First-principles data

compound & space group & system & theory & remark & result \\
\hline
RhHfSi & Pnma & - & r2SCAN meta-GGA & - & L* 76; colour parameter a* 2; yellowness (b*) 6; CIELAB chroma 6 \\
HgNaPO$_4$ & Cmcm & - & r2SCAN shifted to the HSE06 gap & - & static refractive index n(0) 1.80; clamped-ion dielectric permittivity ε(∞) 3.22; RI at 589 nm 1.83; static electronic birefringence 0.180; birefringence at a wavelength of 589 nm 0.202; V$_d$ 35 \\
AgZnVO4 & I-4 & - & r2SCAN meta-GGA & signs depend on the cell's orientation & ionic contribution to the Pockels coefficient r$_{13}$ 4.14 pm/V; ionic contribution to the Pockels coefficient r$_{41}$ 0.89 pm/V; ionic contribution to the Pockels coefficient r$_{63}$ 0.15 pm/V; ionic contribution to the Pockels coefficient r$_{51}$ 1.70 pm/V \\
amorphous In$_{26.9}$Ge$_{7.5}$Zn$_{5.1}$O$_{60.5}$ & - & - & r2SCAN+rVV10 & a learned potential made the glass & high-frequency dielectric constant ε$_∞$ 4.23; static dielectric constant 15.2 \\
Pt$_3$Nb & P2$_1$/m & - & r2SCAN meta-GGA & - & Nb 4d electron count per atom (filled states) 4.1; normalized first moment of the occupied Nb 4d projected density of states about E$_F$ -3.60 eV; Pt 5d electron count per atom (filled states) 8.9; normalized first moment of the occupied Pt 5d projected density of states about E$_F$ -3.88 eV \\
ordered In$_{0.25}$Al$_{0.75}$P & P$\bar{4}$3m & (110) surface plane, outermost layer P, subsurface 2 Al, from the bulk band edges & HSE06 hybrid DFT & - & surface ionization potential (IP) 6.13 eV \\
ordered Sc$_{0.5}$Al$_{0.5}$N & Pmc2$_1$ & - & HSE06 hybrid DFT & doubtful: it includes the strain energy of another functional's geometry & formation energy per atom -1.64 eV atom⁻¹ \\
AlSr$_2$Ge & P2$_1$/m & - & r2SCAN meta-GGA & - & average interband ε₂ between 800 and 2500 nm 9.1 \\